Simulation summary

crystal  symmetry  functional  result
rubidium sodium titanium fluoride Rb2NaTiF6  Immm, no. 71  GW (G0W0 from r2SCAN)  calculated lowest direct bandgap 4.67 eV; calculated electronic band gap Eg with SOC included 4.65 eV; VBM splitting between the two spin channels 6.02 eV; abs(E_CBM↑ − E_CBM↓) 0.55 eV; Z_VBM 0.78; CBM quasiparticle weight Z 0.79
Ac4N2Te2S  C2/m  HSE  calculated lowest direct bandgap 1.55 eV; calculated electronic band gap Eg with SOC included 1.38 eV; calculated Eg^dir (with SOC) 1.41 eV
sodium thallium chromium chloride Na2TlCrCl8  P2/m, no. 10  HSE  calculated lowest direct bandgap 2.68 eV; calculated electronic band gap Eg with SOC included 2.44 eV
C17H22O5S  P1, no. 1  HSE  calculated lowest direct bandgap 4.57 eV; calculated electronic band gap Eg with SOC included 4.57 eV